Simulation summary

- NaTlAg2Cl6 in R3: r2SCAN+rVV10 E_f -1.07 eV/atom
- Li4PbCrO6 in C2: r2SCAN electric field gradient (EFG) Vzz at lead nuclei 16.1 ×10²¹ V/m², quadrupole asymmetry parameter for lead 0.58, electric field gradient (EFG) Vzz at chromium nuclei -8.83 ×10²¹ V/m², quadrupole asymmetry parameter for chromium 0.17, magnitude of the Cr quadrupole coupling constant 32.0 MHz, maximum chromium nuclear quadrupole resonance (NQR) frequency 16.1 MHz
- hexagonal AsC2Mn4Si in P-6m2: PET-OMat-S (machine-learned potential) (remark: not the ground state; without LO-TO splitting) top zone-centre optical mode 576 cm^-1
- tetragonal AgCMnSc2 in P4/mmm: r2SCAN unit cell dimension a 4.570 Å, cell parameter along the c axis 3.896 Å, density 5.402 g/cm³, average nearest-neighbor distance 2.294 Å, shortest bond length from Mn to its first coordination sphere 1.948 Å, largest Mn–ligand distance in the first coordination shell 1.948 Å
- monoclinic CaLaO6V2 in Pm: r2SCAN+U ⟨q_Bader⟩(Ca) 1.61 e, ⟨q_Bader⟩(La) 2.15 e, ⟨q_Bader⟩(V) 2.07 e, ⟨q_Bader⟩(O) -1.32 e
- hexagonal Au2Ba in P6/mmm: r2SCAN unscreened Drude plasma energy 4.16 eV, lowest of the three principal unscreened plasma energies 3.20 eV, lowest bulk plasmon energy 7.20 eV, solar absorptance αs (opaque) 53 %, luminous transmittance T_lum for a 10 nm thin film 37 %, width of the photon-energy range with hyperbolic dispersion 0.00 eV
- orthorhombic Cu2O3Sr in Cmmm: PBEsol+DMFT at 600 K minimum of the magnetic-ion character at the VBM and at the CBM (DMFT, 0 if gapless or if the gap is set by a wide band) 62 %
- P-4m2 InGaP2(100) [zincblende (110)] on P-4m2 AlGaAs2(112) [zincblende (110)], fit 4: r2SCAN+rVV10 (remark: not checked against measurements) valence-band edge of InGaP2 above that of AlGaAs2 -0.07 eV, conduction-band edge of InGaP2 above that of AlGaAs2 -0.06 eV